Simulation summary

Calculations on Gd3MgO (Pm-3m) (temperature: 300, mass of: Mg, mass: 157.2) with Boltzmann equation in r²SCAN, with Mg's mass set to 157.2 yield a mean relative phonon linewidth at room temperature (BTE, r2SCAN, one element's mass changed) of 1.40 %, an off-diagonal share of the phonon thermal conductivity at room temperature from r2SCAN Boltzmann transport with one atomic species assigned a different mass of 1.77 %, a 4-phonon to total scattering rate ratio τ_4ph⁻¹/τ_tot⁻¹ for heat-carrying modes with one element's mass rescaled (phonon BTE, r2SCAN, 300 K) of 7.1 % and a mean free path above which phonons carry half of the heat at room temperature (Boltzmann transport equation, r²SCAN, altered mass for one element) of 23.6 nm.